* As1 K2 O1 Sn1 [P21/m]: r2SCAN+rVV10 convex hull distance ΔE_hull 94 meV atom⁻¹, atomisation energy per atom 3.24 eV per atom, density of states at the Fermi level 0.08 per eV per atom, unenhanced Sommerfeld coefficient γ 0.90 mJ/(mol K²), density ρ 3.77 g/cm3, DFT+SOC formation energy -0.992 eV per atom
* Al1 Cu2 La2 Mg3 [Cm]: DFT-r2SCAN convex hull distance ΔE_hull 28 meV atom⁻¹, atomisation energy per atom 3.27 eV per atom, density of states at the Fermi level 0.64 per eV per atom, unenhanced Sommerfeld coefficient γ 12.08 mJ/(mol K²), density ρ 4.68 g/cm3
* Ag4 Ca1 Zn2 [I4/mmm]: DFT-r2SCAN convex hull distance ΔE_hull 21 meV atom⁻¹, atomisation energy per atom 2.53 eV per atom, density of states at the Fermi level 0.36 per eV per atom, unenhanced Sommerfeld coefficient γ 5.88 mJ/(mol K²), density ρ 7.79 g/cm3
* F6 Hg2 U1 [P-31m]: r2SCAN+rVV10 convex hull distance ΔE_hull 30 meV atom⁻¹, atomisation energy per atom 4.25 eV per atom, density of states at the Fermi level 0.28 per eV per atom, unenhanced Sommerfeld coefficient γ 5.94 mJ/(mol K²), density ρ 8.12 g/cm3, DFT+SOC formation energy -2.837 eV per atom
* F12 Hg3 K5 [P-62m]: DFT-r2SCAN convex hull distance ΔE_hull 4 meV atom⁻¹, atomisation energy per atom 3.07 eV per atom, density of states at the Fermi level 0.42 per eV per atom, unenhanced Sommerfeld coefficient γ 19.6 mJ/(mol K²), density ρ 4.83 g/cm3, DFT+SOC formation energy -2.261 eV per atom
* inverse weberite MnFeF5·2H2O: r2SCAN+U constant-volume heat capacity at 50 K 44 J/(mol K), constant-volume heat capacity at 100 K 105 J/(mol K), constant-volume heat capacity at 200 K 185 J/(mol K), constant-volume heat capacity at 298 K 224 J/(mol K), constant-volume heat capacity at 600 K 264 J/(mol K), constant-volume heat capacity at 1000 K 285 J/(mol K)
* Al1 Gd1 Pd1 [Pnma]: PBEsol+DMFT Sommerfeld coefficient γ 3.606 mJ/(mol K²)
* Fe1 Nb2 [I4/mmm]: PBEsol+DMFT Sommerfeld coefficient γ 16.242 mJ/(mol K²)
* C2 Hf1 Ti2 [R-3m]: PBEsol+DMFT Sommerfeld coefficient γ 6.270 mJ/(mol K²)
* a-Ge–Si–Te–Se (22 at.% Ge, 14 at.% Si, 12 at.% Te and 52 at.% Se): r2SCAN+rVV10 (remark: a learned potential made the glass) vibrational entropy (300 K) 4.68 k_B per atom, ZPE 31.4 meV atom⁻¹
* Co3 Fe1 [I4/mmm]: PBEsol+DMFT Sommerfeld coefficient γ 56.56 mJ/(mol K²)
* Se8 Si1 V4 [F-43m]: PBEsol+DMFT Sommerfeld coefficient γ 74.84 mJ/(mol K²)